Ga₃As₂P in Imm2, light: lamp, lifetime: 1, gap: HSE06, bands: semilocal, shift: 0.1 by AMSET (on r²SCAN's bands) (remark: with an input set by hand) => electron mobility μn in the solar cell 4722.3 cm² V⁻¹ s⁻¹, hole mobility (μh) of the cell's absorber 384.2 cm² V⁻¹ s⁻¹